First-principles data

| Compound | Symmetry | Theory | Remark | Result |
|---|---|---|---|---|
| V<sub>3</sub>Co<sub>2</sub> | P4/mmm | r2SCAN meta-GGA | another spin order may be lower | net magnetic moment 3.44 μB per formula unit |
| Mn<sub>2</sub>O<sub>2</sub>(SeO<sub>3</sub>) | P-1 | r2SCAN+U+rVV10 | - | total magnetization per formula unit 0.00 μB |